DFT results

tetragonal lanthanum chromate(V) (LaCrO4) in I4_1/a, ferromagnetic (001) planes stacked antiferromagnetically by DFT (PBEsol) → density of states within about 0.4 eV of the Fermi energy 0.414 states/eV per atom, maximum atom-resolved spin moment 0.853 μ_B, energy referenced to the state obtained from a ferromagnetic (FM) initial guess 18.57 meV per Cr atom